At the PBEsol level, a neutral vacant Ge site in A15 V$_{3}$Ge in Pm$\bar{3}$n (32-atom simulation cell, V-rich chemical potentials) shows an E$_{f}$ of 3.44 eV.
At the r2SCAN level, a neutral vacant Sr site in SrN in C2/m (Sr-rich chemical potentials, position 4i, (x, y, z) = (0.35, 0, 0.11)) shows an E$_{f}$ of 3.45 eV.
According to HSE06, a neutral Pd vacancy in YFePdSi2 in I-4m2 (25-atom cell, from the pure elements) (remark: doubtful: it includes the strain energy of another functional's geometry) has an E$_{f}$ of 2.64 eV.
According to r2SCAN, a neutral vacant Mn site in antiperovskite Mn$_{3}$SnN (manganese chemical potential at its upper limit) has an E$_{f}$ of 0.52 eV.
At the PBEsol level, a neutral O vacancy (next to 1 Sn and 3 Zn) in CdZn3Sn2O8 in R-3m (28-atom cell, from the pure elements) shows an E$_{f}$ of 2.70 eV.
According to r2SCAN, a neutral S antisite on the W site in a sheet of ordered W$_{0.5}$Mo$_{0.5}$S$_{1.5}$Se$_{0.5}$ (36-atom supercell, referenced to the pure elements) has an E$_{f}$ of 6.00 eV.
According to optPBE-vdW, neutral O in an interstitial position in anti-CdCl2-type Y$_{2}$C (36-atom simulation cell, C-rich chemical potentials) (remark: doubtful: it includes the strain energy of another functional's geometry) has an E$_{f}$ of -6.36 eV.
At the LDA level, neutral N in an interstitial position in ordered NbS$_{0.5}$Se$_{1.5}$ in P$\bar{6}$m2 (36-atom supercell, referenced to the pure elements) (remark: doubtful: it includes the strain energy of another functional's geometry) shows an E$_{f}$ of 0.03 eV.
At the SevenNet-l3i5 (machine-learned potential) level, a neutral vacant Ga site (site 1 of 6) in Ga$_{6}$P$_{3}$As$_{2}$Sb in Pm (24-atom supercell, referenced to the pure elements) shows an E$_{f}$ of 2.79 eV.
According to r2SCAN+D4, a neutral H interstitial in Ga6Al2Se5S3 in P3m1 (48-atom cell, from the pure elements) (remark: doubtful: it includes the strain energy of another functional's geometry) has an E$_{f}$ of 1.59 eV.
According to r2SCAN+rVV10, neutral interstitial O in CsAgO in I4/mmm (36-atom supercell, referenced to the pure elements) (remark: doubtful: it includes the strain energy of another functional's geometry) has an E$_{f}$ of 0.01 eV.
According to PBEsol, neutral interstitial S in KCu$_{4}$S$_{3}$ in P4/mmm (32-atom supercell, referenced to the pure elements) has an E$_{f}$ of 1.41 eV.
According to r2SCAN, a neutral Si-on-Sn antisite (next to 1 C) in Sn2Si4C3Ge3 in P1 (24-atom cell, from the pure elements) has an E$_{f}$ of -0.93 eV.
According to r2SCAN, a neutral vacant Ga site (next to 7 Rh and 1 Ru) in RuRh$_{2}$Ga$_{3}$ in P$\bar{3}$m1 (36-atom supercell, referenced to the pure elements) has an E$_{f}$ of 2.18 eV.
According to r2SCAN, a neutral vacant B site in Cr$_{4}$AlB$_{6}$ MAB phase (B-rich chemical potentials, position 4j, (x, y, z) = (0, 0.23, 0.5)) has an E$_{f}$ of 1.56 eV.
According to r2SCAN, a neutral vacant Sb site in Sr$_{3}$Ga$_{3}$SbSi$_{2}$O$_{14}$ in P321 (antimony chemical potential at its upper limit) has an E$_{f}$ of 11.34 eV.